Calculated properties

formula; functional; unit-cell volume (5 atoms) [Å³]
antiperovskite SnBa₃O; DFT (LDA); 151.1